HSE06 predicts that F₆OsRb (R-3) has a computed smallest direct band-gap energy Eg,dir of 3.83 eV.

GW (G0W0@r²SCAN) gives Al₂O₅Sr₂ (Ima2) a computed smallest direct band-gap energy Eg,dir of 5.55 eV, a Z factor at the valence band edge of 0.79, a Z_CBM of 0.85, a computed band gap with SOC of 5.55 eV and a computed SOC-corrected minimum direct gap of 5.55 eV.

r2SCAN gives SrCu2P2 (P4/nmm) a plasma energy of 4.59 eV, a r.m.s. Fermi speed of 6.33 ×10⁵ m/s, an interconnect figure of merit ρλ of 15.8 ×10⁻¹⁶ Ω m², a lowest Drude plasma frequency of 2.40 eV, an ωp,max of 5.35 eV and a ρ0λ along the best axis of 11.7 ×10⁻¹⁶ Ω m².

r2SCAN predicts that C₃Ti₂V (P-3m1) (spin-orbit: if heavy) has a phonon-limited resistivity at 300 K along the most conductive direction (r2SCAN, with any spin-orbit correction) of 28.73 μΩ·cm, a resistivity anisotropy ρ_max/ρ_min (r2SCAN, with any spin-orbit correction) of 1.21, a r2SCAN Ziman electron-phonon resistivity at 77 K, SOC-corrected where applicable of 2.18 μΩ·cm, a r2SCAN phonon-limited temperature coefficient of resistivity α at 300 K with any correction for spin-orbit coupling of 0.475 % per K, a τ_Drude (300 K, r2SCAN, SOC-corrected where applicable) of 8.6 fs and an unscreened plasma frequency (r2SCAN, spin-orbit corrected where applicable) of 4.17 eV.

vdW-DF-C09 predicts that I₆Na₂RbTl₃ (C2/m) (remark: doubtful: it includes the strain energy of another functional's geometry) has a formation energy from the elements of -1.36 eV/atom.

DD-RSH-CAM gives interstitial Ga (Gaᵢ) in wurtzite gallium(III) nitride (P6₃mc) (remark: further charges may be stable) a full width at half maximum of the emission band at 300 K for hole capture at charge +2 of 0.57 eV.

r²SCAN+U gives CoO₅SrTe (C2/c) a fractional change in magnetic moment per fractional change in volume of 0.02 and a hydrostatic bulk modulus of 69.4 GPa.

r²SCAN+rVV10 predicts that As₃Cs₂ (Fmmm) (remark: has imaginary modes) has a most negative phonon frequency of -29 cm⁻¹ and a largest phonon frequency in the Brillouin zone of 291 cm⁻¹.